Calculated properties

PBEsol gives Sn₅S₂Se₃ [I4/mmm] a unit-cell volume of 504.3 Å³ and a number of formula units Z of 2.
r²SCAN predicts that LaAg₂Sn₂ [I4/mmm] has a unit-cell volume (Z = 2) of 246.6 Å³.
r²SCAN gives Nb₂Mn₄Si₅ [Ibam] a unit-cell volume (44 atoms) of 582.6 Å³ and a volume per atom of 13.24 Å³.
r2SCAN+rVV10 predicts that Ni₃GaP₃ [Imm2] has a unit-cell volume (Z = 20) of 2101 Å³.
B3LYP predicts that KLuO₂ [R3̄m] has a unit-cell volume (hexagonal axes, 12 atoms) of 189.1 Å³.
r²SCAN gives Rb₂LiLuSb₂ [Ibam] a unit-cell volume (Z = 4) of 870.5 Å³.
PBE gives face-centered cubic Pt a unit-cell volume (4 atoms) of 62.52 Å³.
r2SCAN+D4 predicts that Sc₂TaS₆ [R3̄] has a unit-cell volume (hexagonal axes) of 573.2 Å³, a number of atoms in the cell of 27 and a volume per atom of 21.23 Å³.
r²SCAN predicts that RhPtAl₂ [Fm3̄m] has a unit-cell volume (16 atoms) of 220.8 Å³.
r2SCAN+rVV10 predicts that WSn2S4Se2 [C2/m] has a unit-cell volume (Z = 2) of 410.4 Å³.
r²SCAN gives BaPtP [P2₁3] a unit-cell volume of 283.4 Å³, a number of formula units Z of 4 and a volume per atom of 23.62 Å³.
r²SCAN predicts that LaPtCuZn2 [P4/nmm] has a unit-cell volume of 188.2 Å³ and a number of formula units Z of 2.
HSE06 gives ScZrNiZn [P4mm] a unit-cell volume of 69.23 Å³, a number of formula units Z of 1 and a volume per atom of 17.31 Å³.
HSE06 predicts that Mg3CuNi2In3 [P-62m] has a unit-cell volume of 154.1 Å³ and a number of atoms in the cell of 9.
r²SCAN gives W2Mo2Ni [P1] a unit-cell volume of 74.71 Å³ and a number of atoms in the cell of 5.
PBEsol predicts that Sc2InAlO6 [R3] has a unit-cell volume (hexagonal axes, 30 atoms) of 329.5 Å³.
r²SCAN predicts that Ni₂AuIn₃ [Cmmm] has a unit-cell volume of 225.0 Å³, a number of atoms in the cell of 12 and a volume per atom of 18.75 Å³.
LDA gives double perovskite Cs₂LiLuCl₆ a unit-cell volume (Z = 4) of 1020 Å³ and a volume per atom of 25.49 Å³.
r²SCAN gives Rb₂SiAsP [Ima2] a unit-cell volume of 624.7 Å³, a number of formula units Z of 4 and a volume per atom of 31.23 Å³.
r2SCAN+rVV10 predicts that TiMo₄In [F4̄3m] has a unit-cell volume (24 atoms) of 410.3 Å³.
MS2 gives cubic ZrO a unit-cell volume of 94.46 Å³ and a number of atoms in the cell of 8.
HSE06 predicts that Li7N2F [Cm] has a unit-cell volume (20 atoms) of 177.2 Å³ and a volume per atom of 8.860 Å³.
HISS predicts that La₂Ni₂Al [Immm] has a unit-cell volume (10 atoms) of 209.9 Å³.
r²SCAN predicts that YFe₃ [R3̄m] has a unit-cell volume (hexagonal axes) of 567.7 Å³ and a number of formula units Z of 9.
AM05 predicts that TiBe₁₂ [I4/mmm] has a unit-cell volume (26 atoms) of 221.0 Å³.
r²SCAN predicts that Hf₃ZrRu₄Sb₄ [P4̄3m] has a unit-cell volume of 249.1 Å³, a number of formula units Z of 1 and a volume per atom of 20.76 Å³.
r²SCAN predicts that Sc₂ZrAlSi [P4/mmm] has a unit-cell volume of 120.1 Å³ and a number of atoms in the cell of 5.
MACE-MPA-0 (machine-learned potential) gives CaMgSe₂ [C2/m] a unit-cell volume of 455.7 Å³ and a number of formula units Z of 4.
PBEsol gives IrCu [Fddd] a unit-cell volume (Z = 8) of 205.1 Å³ and a volume per atom of 12.82 Å³.
MACE-MPA-0 (machine-learned potential) gives LiIrSi2O6 [R3] a unit-cell volume (hexagonal axes, Z = 3) of 262.0 Å³.
AM05 gives Ni [I4/mmm] a unit-cell volume of 20.83 Å³, a number of atoms in the cell of 2 and a volume per atom of 10.42 Å³.
SevenNet-0 (machine-learned potential) gives MnFeO3 [R3c] (remark: not the ground state) a unit-cell volume (hexagonal axes, 30 atoms) of 319.2 Å³.